FeO$_{16}$TaTi$_6$ (space group #12)
functional: r2SCAN+U, with PBEsol+U's ε∞
static dielectric constant: 159.4

Bi$_2$MgO$_6$Ru (space group #14)
functional: r2SCAN and HSE06
static dielectric constant: 39.9

Cl$_5$FFr$_2$GaNa (space group #107), +3.6% [110]/[001] shear strain
functional: r²SCAN
static dielectric constant: 9.3

BiLaO$_4$ (space group #15)
functional: PBEsol
remark: doubtful
static dielectric constant: 18.0

ditantalum pentoxide (space group #12)
functional: r²SCAN
static dielectric constant: 37.3
observed: Ta2O5 (phase not stated): static permittivity = 26

F$_4$La$_2$SrTe$_2$ (space group #139)
functional: PBEsol
remark: doubtful
static dielectric constant: 16.5

beta-Cu2V2O7 (space group C2/c)
functional: PBEsol+U
static dielectric constant: 9.6

Mg2ZnIn2Se6 (space group P1)
functional: PBEsol
remark: doubtful
static dielectric constant: 10.1

Ba3SrMg2Te2O12 (space group R3m)
functional: r²SCAN
static dielectric constant: 15.7

Cs$_2$LiNbS$_4$ (space group #2)
functional: r2SCAN and r2SCAN+rVV10
static dielectric constant: 7.1